Calculated properties

r²SCAN+rVV10 run on amorphous Zr65Ti35 oxide (remark: a learned potential made the glass) finished: density = 4.975 g/cm³, Young's modulus = 135.127 GPa, mean coordination of the cations = 6.335, mean bond length = 2.073 Å, formation energy = -3.536 eV/atom
r²SCAN run on O19 Ta6 Th2 [P6_3/mcm] finished: nearest neighbours (Ta–O) = 1.91 Å, nearest neighbours (Th–O) = 2.31 Å
r²SCAN+rVV10 run on Ba2 Pa1 Pb1 S6 [P2_1/c] finished: mean Bader basin volume (Ba) = 27.2 Å³, mean Bader basin volume (Pb) = 21.0 Å³, mean Bader basin volume (Pa) = 18.5 Å³, mean Bader basin volume (S) = 31.0 Å³
r²SCAN with HSE06 band edges run on wurtzite-derived beryllium silicon nitride, Al_Be (remark: further charges may be stable) finished: transition level above valence band (+1/-1) = 5.67 eV, transition level below conduction band (+1/-1) = 0.83 eV
r²SCAN with spin–orbit coupling run on O5 Pd1 Se2 [C2/c] (remark: The undoped crystal's own electrons and holes change the coefficient by 10 μV/K or more up to 10¹⁸ per cm³ at 900 K, and the second set's often at heavier doping and lower temperature too. Those values hang on the gap, and on giving electrons and holes the same relaxation time. r2SCAN usually makes a gap too narrow. HSE06 gives these bands a gap of 2.84 eV) finished: undoped Seebeck coefficient with scattering by density of states (600 K) = -416 μV/K, undoped Seebeck coefficient with scattering by density of states (900 K) = -275 μV/K
r²SCAN run on dicalcium aluminate (Ca2Al2O5) [Ima2], neutral V_Al, Wyckoff position 4b (0.25, 0.57, 0.04), in the Al-rich limit finished: unrelaxed formation energy = 13.02 eV, change of net moment = 1 μB
r²SCAN run on Zr6RhZn [R-3] finished: volume = 20 Å³/atom
r²SCAN+U run on F4 In2 V1 [I4/mmm] finished: volume = 17 Å³/atom
r²SCAN run on V5MoSb2 [P-4m2], 121Sb Mössbauer spectrum finished: isomer shift against InSb (Sb) = 3.66 mm/s, quadrupole coupling (Sb) = -0.46 mm/s, field gradient Vzz (Sb) = 1.05 ×10²¹ V/m², field gradient's asymmetry (Sb) = 0.31
r²SCAN run on As1 Au1 O6 Te1 [P-31c] finished: resistivity times mean free path along worst axis = 203 ×10⁻¹⁶ Ω m²
r²SCAN run on Ti2MnRh2CuAl2 [P-4m2] finished: shear modulus = 101 GPa, Young's modulus = 258 GPa, Poisson ratio = 0.28, density = 7.30 g/cm³, hydrostatic bulk modulus = 193 GPa, universal anisotropy index = 0.14
HSE06 with spin–orbit coupling run on O8 Sn3 Sr2 [C2/m], n-type carriers finished: Seebeck coefficient at 900 K (doping 1e+18 per cm³) = -509 μV/K, Seebeck coefficient at 900 K (doping 1e+19 per cm³) = -313 μV/K, Seebeck coefficient at 900 K (doping 1e+20 per cm³) = -136 μV/K